Simulation summary

CdZnSnPbAs4 (I-4) | PBEsol+D3(BJ) (remark: doubtful: it includes the strain energy of another functional's geometry) | energy of mixing from CdZnSn2As4 and CdZnPb2As4 in the I-4 structure: 2.797 meV/atom